Computed values

[r2SCAN+U+rVV10 shifted to the HSE06 gap] TlCaFeCl5 (C2/c, #15): refractive index at 19° from [001] at a wavelength of 589 nm = 1.79, refractive index at 589 nm for light polarized at 41° to a = 1.81, RI at 589 nm (along b) = 1.83
[r2SCAN+rVV10] I4/mmm MoSi2(110)/P6_3/mmc RhTe(10-10): ideal work of separation = 2.20 J m-2, shortest interfacial contact distance = 2.26 angstrom, Φ(MoSi2) − Φ(RhTe) = -0.604 eV
[DFT (r2SCAN)] V2RhIr (Amm2, #38): NN V–V separation = 2.35 angstrom, nearest-neighbour bond length d(V–Ir) = 2.63 angstrom, nearest-neighbour bond length d(V–Rh) = 2.63 angstrom
[r2SCAN+U] LiCaPuF8 (C2, #5): modulus of the Pu atomic spin moment with SO coupling = 2.54 μ_B, total spin moment M_spin with spin–orbit coupling (SOC) = 2.85 μB per formula unit
[DFT (r2SCAN)] CrNiRh (Imm2, #44): nearest-neighbour bond length d(Cr–Ni) = 2.58 angstrom, nearest-neighbour bond length d(Cr–Rh) = 2.59 angstrom
[DFT (r2SCAN)] Hf3GeB (Cmcm, #63): magnitude of the B quadrupole coupling constant = 0.426 MHz, B NQR frequency ν_NQR (highest line) = 0.214 MHz
[DFT (r2SCAN)] CmAtO5 (C2/c, #15): curium 6d projected DOS at the Fermi energy per eV per curium atom = 0.002, curium 5f projected DOS at the Fermi energy per eV per curium atom = 0.14, PDOS(EF) of astatine 6p orbitals per eV per atom of At = 0.001, PDOS(EF) of oxygen 2p orbitals per eV per atom of O = 0.031
[DFT (r2SCAN)] ScVPt6 (P4/mmm, #123): logarithmic volume derivative of the magnetic moment = 1.66, bulk modulus under hydrostatic loading = 236 GPa
[DFT (r2SCAN)] Ga2Si2O7 (C2/c, #15): enthalpy of formation = -2.6 eV per atom
[hybrid DFT (HSE06)] Heusler YAu2In(110) slab (Fm-3m, #225), 4.9-Å-thick slab: calculated bandgap = 0.0 eV
[DFT (r2SCAN)] SmOsSi3 (I4mm): enthalpy of formation = -0.7 eV per atom
[DFT (r2SCAN)] WO3 (tungstia) (P2, #3), (100) surface: surface ionization energy = 8.2 eV